Compound; Space group; Theory; E_form [eV per atom]
PbNpOsO6; P-31c; r2SCAN+U; -1.98